{"compound": "rhombohedral YPt2Al", "space_group": "R-3m", "method": "r²SCAN", "magnetic moment [μB/formula unit]": 0.00}
{"compound": "orthorhombic Si2(CN2)N2", "space_group": "Aea2", "method": "r2SCAN+D4", "magnetic moment [μB/formula unit]": 0.00}
{"compound": "monoclinic V2Nb2S5Se3", "space_group": "Pm", "method": "rev-vdW-DF2", "remark": "another spin order may be lower", "magnetic moment [μB/formula unit]": 1.68}
{"compound": "monoclinic TlCaCd4O(OH)6F5", "space_group": "Pm", "method": "r2SCAN+rVV10", "magnetic moment [μB/formula unit]": 0.00}
{"compound": "cubic Ba2OsCoO6", "space_group": "Fm-3m", "method": "WC", "remark": "not the ground state", "magnetic moment [μB/formula unit]": 4.09}
{"compound": "monoclinic CaMgFe4O6", "space_group": "C2/m", "method": "DFT-LDA", "remark": "another spin order may be lower", "magnetic moment [μB/formula unit]": 16.00}
{"compound": "tetragonal Ti2Ni9Ga", "space_group": "P4/mmm", "method": "r²SCAN", "magnetic moment [μB/formula unit]": 0.54}
{"compound": "BeO", "space_group": "I4/m", "method": "r²SCAN", "magnetic moment [μB/formula unit]": 0.00}